r2SCAN meta-GGA predicts that okayamalite (Ca2SiB2O7) (T/K = 600) has a lattice thermal conductivity of 5.1 W/m·K, a monoisotopic lattice thermal conductivity of 5.2 W/m·K, a lattice thermal conductivity of a polycrystal with 100 nm grains of 4.2 W/m·K, a lattice thermal diffusivity (D_lat) of 1.5 mm²/s, an isochoric volumetric heat capacity of 3.50 MJ/(m³ K) and a heat-capacity-weighted relative anharmonic linewidth (% of phonon frequency) of 3.7. r2SCAN meta-GGA gives rhombohedral AuInS2 [R-3m] (T/K = 300) a lattice thermal conductivity of 10 W/m·K, a monoisotopic lattice thermal conductivity of 10 W/m·K, a lattice thermal conductivity of a polycrystal with 100 nm grains of 5.3 W/m·K, a lattice thermal diffusivity (D_lat) of 6.4 mm²/s, an isochoric volumetric heat capacity of 1.59 MJ/(m³ K) and a heat-capacity-weighted relative anharmonic linewidth (% of phonon frequency) of 1.6. r2SCAN meta-GGA predicts that orthorhombic CdGeAsP [I212121] (T/K = 600) has a lattice thermal conductivity of 3.7 W/m·K, a monoisotopic lattice thermal conductivity of 3.7 W/m·K, a lattice thermal conductivity of a polycrystal with 100 nm grains of 1.9 W/m·K, a lattice thermal diffusivity (D_lat) of 2.2 mm²/s, an isochoric volumetric heat capacity of 1.70 MJ/(m³ K) and a heat-capacity-weighted relative anharmonic linewidth (% of phonon frequency) of 2.4. r2SCAN meta-GGA gives HfTiO4 [P-1] (at 600 K) a κph ∥ a of 3.2 W/m·K, a lattice thermal conductivity κl in the b direction of 3.3 W/m·K and a lattice thermal conductivity κl in the c direction of 2.5 W/m·K. r2SCAN meta-GGA predicts that monoclinic TiAs2O7 (titanium pyroarsenate) [P21/c] (T/K = 300) has a lattice thermal conductivity of 2.8 W/m·K, a monoisotopic lattice thermal conductivity of 2.8 W/m·K, a lattice thermal conductivity of a polycrystal with 100 nm grains of 2.3 W/m·K, a lattice thermal diffusivity (D_lat) of 1.3 mm²/s, an isochoric volumetric heat capacity of 2.14 MJ/(m³ K) and a heat-capacity-weighted relative anharmonic linewidth (% of phonon frequency) of 2.5. r2SCAN meta-GGA predicts that cubic MgCr5Se8 [F-43m] (T/K = 300) (remark: metallic, and in good metals electrons carry most of the heat; the lattice part leaves out scattering by electrons, so may be too high) has a lattice thermal conductivity of 3.9 W/m·K, a monoisotopic lattice thermal conductivity of 3.9 W/m·K, a lattice thermal conductivity of a polycrystal with 100 nm grains of 2.5 W/m·K, a lattice thermal diffusivity (D_lat) of 2.2 mm²/s, an isochoric volumetric heat capacity of 1.79 MJ/(m³ K) and a heat-capacity-weighted relative anharmonic linewidth (% of phonon frequency) of 1.1. r2SCAN meta-GGA predicts that trigonal Ca10(PO4)6S [P-3] (T/K = 300) has a lattice thermal conductivity of 1.3 W/m·K, a monoisotopic lattice thermal conductivity of 1.3 W/m·K, a lattice thermal conductivity of a polycrystal with 100 nm grains of 1.3 W/m·K, a lattice thermal diffusivity (D_lat) of 0.60 mm²/s, an isochoric volumetric heat capacity of 2.25 MJ/(m³ K) and a heat-capacity-weighted relative anharmonic linewidth (% of phonon frequency) of 4.5. r2SCAN meta-GGA gives orthorhombic MgPt3O6 [Cmmm] (T/K = 600) a κph ∥ a of 13 W/m·K, a lattice thermal conductivity κl in the b direction of 9.7 W/m·K and a lattice thermal conductivity κl in the c direction of 16 W/m·K.